NiFeSe4 (P21/c); r2SCAN meta-GGA; RMS atomic displacement (Ni, a axis, 298 K): 0.079 angstrom; rms displacement of Ni along the b axis at 298 K: 0.076 angstrom; root mean square atomic displacement (Ni, ∥ c, 298 K): 0.076 angstrom; RMS atomic displacement (Fe, a axis, 298 K): 0.062 angstrom; rms displacement of Fe along the b axis at 298 K: 0.062 angstrom; root mean square atomic displacement (Fe, ∥ c, 298 K): 0.061 angstrom
KNiAl2(PO4)3·2H2O (C2/c); r2SCAN+U; RMS atomic displacement (K, a axis, 298 K): 0.188 angstrom; rms displacement of K along the b axis at 298 K: 0.130 angstrom; root mean square atomic displacement (K, ∥ c, 298 K): 0.237 angstrom; RMS atomic displacement (Ni, a axis, 298 K): 0.075 angstrom; rms displacement of Ni along the b axis at 298 K: 0.079 angstrom; root mean square atomic displacement (Ni, ∥ c, 298 K): 0.087 angstrom
Cu2ScO4 (C2/c); r2SCAN meta-GGA; RMS atomic displacement (O, a axis, 298 K): 0.075 angstrom; rms displacement of O along the b axis at 298 K: 0.067 angstrom; root mean square atomic displacement (O, ∥ c, 298 K): 0.074 angstrom
forsterite (magnesium orthosilicate) (Pnma); r2SCAN meta-GGA; RMS atomic displacement (Mg, a axis, 298 K): 0.074 angstrom; rms displacement of Mg along the b axis at 298 K: 0.070 angstrom; root mean square atomic displacement (Mg, ∥ c, 298 K): 0.070 angstrom; RMS atomic displacement (Si, a axis, 298 K): 0.062 angstrom; rms displacement of Si along the b axis at 298 K: 0.061 angstrom; root mean square atomic displacement (Si, ∥ c, 298 K): 0.052 angstrom
zirconium monosulfide (ZrS) (P4/nmm); r2SCAN meta-GGA; root mean square atomic displacement (Zr, ∥ c, 298 K): 0.091 angstrom; r.m.s. amplitude of thermal vibration of Zr transverse to the c-axis at T = 298 K: 0.093 angstrom; root mean square atomic displacement (S, ∥ c, 298 K): 0.102 angstrom; r.m.s. amplitude of thermal vibration of S transverse to the c-axis at T = 298 K: 0.084 angstrom
rhombohedral LaNiO3; r2SCAN+U; root mean square atomic displacement (La, ∥ c, 298 K): 0.069 angstrom; r.m.s. amplitude of thermal vibration of La transverse to the c-axis at T = 298 K: 0.071 angstrom; root mean square atomic displacement (Ni, ∥ c, 298 K): 0.054 angstrom; r.m.s. amplitude of thermal vibration of Ni transverse to the c-axis at T = 298 K: 0.055 angstrom; root mean square atomic displacement (O, ∥ c, 298 K): 0.095 angstrom; r.m.s. amplitude of thermal vibration of O transverse to the c-axis at T = 298 K: 0.088 angstrom
RaPH (R3m); r2SCAN+rVV10; root mean square atomic displacement (Ra, ∥ c, 298 K): 0.119 angstrom; r.m.s. amplitude of thermal vibration of Ra transverse to the c-axis at T = 298 K: 0.117 angstrom; root mean square atomic displacement (P, ∥ c, 298 K): 0.124 angstrom; r.m.s. amplitude of thermal vibration of P transverse to the c-axis at T = 298 K: 0.125 angstrom; root mean square atomic displacement (H, ∥ c, 298 K): 0.150 angstrom; r.m.s. amplitude of thermal vibration of H transverse to the c-axis at T = 298 K: 0.226 angstrom
TlDyTe2 (R-3m); r2SCAN+rVV10; root mean square atomic displacement (Tl, ∥ c, 298 K): 0.145 angstrom; r.m.s. amplitude of thermal vibration of Tl transverse to the c-axis at T = 298 K: 0.153 angstrom; root mean square atomic displacement (Dy, ∥ c, 298 K): 0.111 angstrom; r.m.s. amplitude of thermal vibration of Dy transverse to the c-axis at T = 298 K: 0.094 angstrom; root mean square atomic displacement (Te, ∥ c, 298 K): 0.105 angstrom; r.m.s. amplitude of thermal vibration of Te transverse to the c-axis at T = 298 K: 0.099 angstrom
barium hexaselenohypodiphosphate (Ba2P2Se6) (P21/c); r2SCAN+rVV10; RMS atomic displacement (Ba, a axis, 298 K): 0.134 angstrom; rms displacement of Ba along the b axis at 298 K: 0.137 angstrom; root mean square atomic displacement (Ba, ∥ c, 298 K): 0.121 angstrom; RMS atomic displacement (P, a axis, 298 K): 0.108 angstrom; rms displacement of P along the b axis at 298 K: 0.113 angstrom; root mean square atomic displacement (P, ∥ c, 298 K): 0.103 angstrom
BiFe2ScO6 (R3); r2SCAN+U; root mean square atomic displacement (O, ∥ c, 298 K): 0.085 angstrom; r.m.s. amplitude of thermal vibration of O transverse to the c-axis at T = 298 K: 0.078 angstrom
LaY3S6 (P21/m); r2SCAN meta-GGA; RMS atomic displacement (La, a axis, 298 K): 0.086 angstrom; rms displacement of La along the b axis at 298 K: 0.079 angstrom; root mean square atomic displacement (La, ∥ c, 298 K): 0.087 angstrom; RMS atomic displacement (Y, a axis, 298 K): 0.090 angstrom; rms displacement of Y along the b axis at 298 K: 0.086 angstrom; root mean square atomic displacement (Y, ∥ c, 298 K): 0.085 angstrom
NiGeO3 (R-3); r2SCAN+U; root mean square atomic displacement (Ni, ∥ c, 298 K): 0.063 angstrom; r.m.s. amplitude of thermal vibration of Ni transverse to the c-axis at T = 298 K: 0.060 angstrom; root mean square atomic displacement (Ge, ∥ c, 298 K): 0.058 angstrom; r.m.s. amplitude of thermal vibration of Ge transverse to the c-axis at T = 298 K: 0.051 angstrom; root mean square atomic displacement (O, ∥ c, 298 K): 0.067 angstrom; r.m.s. amplitude of thermal vibration of O transverse to the c-axis at T = 298 K: 0.062 angstrom
Cu2In2SeS3 (C2); r2SCAN meta-GGA; RMS atomic displacement (Se, a axis, 298 K): 0.100 angstrom; rms displacement of Se along the b axis at 298 K: 0.097 angstrom; root mean square atomic displacement (Se, ∥ c, 298 K): 0.102 angstrom; RMS atomic displacement (S, a axis, 298 K): 0.101 angstrom; rms displacement of S along the b axis at 298 K: 0.100 angstrom; root mean square atomic displacement (S, ∥ c, 298 K): 0.099 angstrom
double perovskite LiLa2MoO6; r2SCAN+U; RMS atomic displacement (Li, a axis, 298 K): 0.134 angstrom; rms displacement of Li along the b axis at 298 K: 0.127 angstrom; root mean square atomic displacement (Li, ∥ c, 298 K): 0.119 angstrom; RMS atomic displacement (La, a axis, 298 K): 0.084 angstrom; rms displacement of La along the b axis at 298 K: 0.086 angstrom; root mean square atomic displacement (La, ∥ c, 298 K): 0.081 angstrom
ScSbO4 (Cmmm); r2SCAN meta-GGA; RMS atomic displacement (O, a axis, 298 K): 0.073 angstrom; rms displacement of O along the b axis at 298 K: 0.081 angstrom; root mean square atomic displacement (O, ∥ c, 298 K): 0.064 angstrom
KV5Se8 (Cm); r2SCAN meta-GGA; RMS atomic displacement (K, a axis, 298 K): 0.225 angstrom; rms displacement of K along the b axis at 298 K: 0.139 angstrom; root mean square atomic displacement (K, ∥ c, 298 K): 0.182 angstrom; RMS atomic displacement (V, a axis, 298 K): 0.091 angstrom; rms displacement of V along the b axis at 298 K: 0.089 angstrom; root mean square atomic displacement (V, ∥ c, 298 K): 0.094 angstrom
YMnF5 (C2/c); r2SCAN+U; RMS atomic displacement (Y, a axis, 298 K): 0.078 angstrom; rms displacement of Y along the b axis at 298 K: 0.085 angstrom; root mean square atomic displacement (Y, ∥ c, 298 K): 0.085 angstrom; RMS atomic displacement (Mn, a axis, 298 K): 0.085 angstrom; rms displacement of Mn along the b axis at 298 K: 0.094 angstrom; root mean square atomic displacement (Mn, ∥ c, 298 K): 0.092 angstrom
Cs2Ni3Se4 (Fmmm); r2SCAN+rVV10; RMS atomic displacement (Se, a axis, 298 K): 0.111 angstrom; rms displacement of Se along the b axis at 298 K: 0.109 angstrom; root mean square atomic displacement (Se, ∥ c, 298 K): 0.123 angstrom
Sr3Y(BO3)3 (R-3); r2SCAN meta-GGA; root mean square atomic displacement (O, ∥ c, 298 K): 0.100 angstrom; r.m.s. amplitude of thermal vibration of O transverse to the c-axis at T = 298 K: 0.110 angstrom
CdI2-type vanadium diiodide (P-3m1); r2SCAN+U+rVV10; root mean square atomic displacement (V, ∥ c, 298 K): 0.125 angstrom; r.m.s. amplitude of thermal vibration of V transverse to the c-axis at T = 298 K: 0.105 angstrom; root mean square atomic displacement (I, ∥ c, 298 K): 0.122 angstrom; r.m.s. amplitude of thermal vibration of I transverse to the c-axis at T = 298 K: 0.113 angstrom
lithium orthothioborate (Li3BS3) (Pnma); r2SCAN meta-GGA; RMS atomic displacement (Li, a axis, 298 K): 0.155 angstrom; rms displacement of Li along the b axis at 298 K: 0.168 angstrom; root mean square atomic displacement (Li, ∥ c, 298 K): 0.167 angstrom; RMS atomic displacement (B, a axis, 298 K): 0.119 angstrom; rms displacement of B along the b axis at 298 K: 0.117 angstrom; root mean square atomic displacement (B, ∥ c, 298 K): 0.118 angstrom
K2Fe(SO4)F3 (Pbcn); r2SCAN+U; RMS atomic displacement (F, a axis, 298 K): 0.130 angstrom; rms displacement of F along the b axis at 298 K: 0.141 angstrom; root mean square atomic displacement (F, ∥ c, 298 K): 0.131 angstrom
K2NaRuF6 (P21/c); r2SCAN meta-GGA; RMS atomic displacement (Ru, a axis, 298 K): 0.086 angstrom; rms displacement of Ru along the b axis at 298 K: 0.086 angstrom; root mean square atomic displacement (Ru, ∥ c, 298 K): 0.085 angstrom; RMS atomic displacement (F, a axis, 298 K): 0.153 angstrom; rms displacement of F along the b axis at 298 K: 0.154 angstrom; root mean square atomic displacement (F, ∥ c, 298 K): 0.153 angstrom
Mn4Nb2O9 (P-3c1); r2SCAN+U; root mean square atomic displacement (Mn, ∥ c, 298 K): 0.092 angstrom; r.m.s. amplitude of thermal vibration of Mn transverse to the c-axis at T = 298 K: 0.079 angstrom; root mean square atomic displacement (Nb, ∥ c, 298 K): 0.062 angstrom; r.m.s. amplitude of thermal vibration of Nb transverse to the c-axis at T = 298 K: 0.069 angstrom; root mean square atomic displacement (O, ∥ c, 298 K): 0.089 angstrom; r.m.s. amplitude of thermal vibration of O transverse to the c-axis at T = 298 K: 0.081 angstrom
zirconium molybdate (ZrMo2O8) (C2/m); r2SCAN+rVV10; RMS atomic displacement (Zr, a axis, 298 K): 0.103 angstrom; rms displacement of Zr along the b axis at 298 K: 0.079 angstrom; root mean square atomic displacement (Zr, ∥ c, 298 K): 0.126 angstrom; RMS atomic displacement (Mo, a axis, 298 K): 0.113 angstrom; rms displacement of Mo along the b axis at 298 K: 0.079 angstrom; root mean square atomic displacement (Mo, ∥ c, 298 K): 0.109 angstrom
Tm2Cu2O5 (Pna21); r2SCAN meta-GGA; RMS atomic displacement (O, a axis, 298 K): 0.075 angstrom; rms displacement of O along the b axis at 298 K: 0.084 angstrom; root mean square atomic displacement (O, ∥ c, 298 K): 0.076 angstrom
MoO(PO4) (P4/n); r2SCAN+U+rVV10; root mean square atomic displacement (Mo, ∥ c, 298 K): 0.073 angstrom; r.m.s. amplitude of thermal vibration of Mo transverse to the c-axis at T = 298 K: 0.057 angstrom; root mean square atomic displacement (P, ∥ c, 298 K): 0.078 angstrom; r.m.s. amplitude of thermal vibration of P transverse to the c-axis at T = 298 K: 0.058 angstrom; root mean square atomic displacement (O, ∥ c, 298 K): 0.094 angstrom; r.m.s. amplitude of thermal vibration of O transverse to the c-axis at T = 298 K: 0.085 angstrom
MgMnGa4Se8 (P-4); r2SCAN+rVV10; root mean square atomic displacement (Se, ∥ c, 298 K): 0.110 angstrom; r.m.s. amplitude of thermal vibration of Se transverse to the c-axis at T = 298 K: 0.107 angstrom
EuMnSbF (P4/nmm); r2SCAN meta-GGA; root mean square atomic displacement (Eu, ∥ c, 298 K): 0.117 angstrom; r.m.s. amplitude of thermal vibration of Eu transverse to the c-axis at T = 298 K: 0.095 angstrom; root mean square atomic displacement (Mn, ∥ c, 298 K): 0.109 angstrom; r.m.s. amplitude of thermal vibration of Mn transverse to the c-axis at T = 298 K: 0.099 angstrom; root mean square atomic displacement (Sb, ∥ c, 298 K): 0.097 angstrom; r.m.s. amplitude of thermal vibration of Sb transverse to the c-axis at T = 298 K: 0.095 angstrom
CuGaI4 (I-4); r2SCAN+rVV10; root mean square atomic displacement (Cu, ∥ c, 298 K): 0.165 angstrom; r.m.s. amplitude of thermal vibration of Cu transverse to the c-axis at T = 298 K: 0.172 angstrom; root mean square atomic displacement (Ga, ∥ c, 298 K): 0.131 angstrom; r.m.s. amplitude of thermal vibration of Ga transverse to the c-axis at T = 298 K: 0.143 angstrom; root mean square atomic displacement (I, ∥ c, 298 K): 0.156 angstrom; r.m.s. amplitude of thermal vibration of I transverse to the c-axis at T = 298 K: 0.153 angstrom
6H-Ba3LuRu2O9; r2SCAN meta-GGA; root mean square atomic displacement (O, ∥ c, 298 K): 0.091 angstrom; r.m.s. amplitude of thermal vibration of O transverse to the c-axis at T = 298 K: 0.093 angstrom
manganese tetraboride (MnB4) (Pnnm); r2SCAN meta-GGA; RMS atomic displacement (Mn, a axis, 298 K): 0.043 angstrom; rms displacement of Mn along the b axis at 298 K: 0.038 angstrom; root mean square atomic displacement (Mn, ∥ c, 298 K): 0.047 angstrom; RMS atomic displacement (B, a axis, 298 K): 0.062 angstrom; rms displacement of B along the b axis at 298 K: 0.054 angstrom; root mean square atomic displacement (B, ∥ c, 298 K): 0.059 angstrom